DFT results

- LaMgAg4 in F-43m: r2SCAN mean atoms-in-molecules (AIM) charge on La 1.41 e, mean atoms-in-molecules (AIM) charge on Mg 1.28 e, mean atoms-in-molecules (AIM) charge on Ag -0.67 e